First-principles data

MgHg₃S₂Te₂ (P3m1) by PET-OMAD-S (machine-learned potential) => unit cell volume (8 atoms) 232.2 Å³
PdZn7 (Fm-3m) by SevenNet-0 (machine-learned potential) => unit cell volume 468.7 Å³, number of atoms in the cell 32, volume per atom 14.65 Å³
Ta₆HfRu (Cmmm) by PBEsol => volume of the conventional unit cell (16 atoms) 279.2 Å³
GaN4O4F7 (P1) by r²SCAN+D4 => cell volume V (Z = 1) 207.5 Å³
W₂NiB₂ (Immm) by r2SCAN => volume of the unit cell 102.3 Å³, number of formula units Z 2, volume per atom 10.23 Å³
Hf₆AlSiC₄ (P-6m2) by optB88-vdW => unit-cell volume (Z = 1) 177.9 Å³
InAuAl₂P₄ (Pmm2) by MACE-MPA-0 (machine-learned potential) => unit-cell volume (8 atoms) 177.7 Å³
BeCl₂ (P-4m2) by r²SCAN+rVV10 => unit cell volume (Z = 1) 58.20 Å³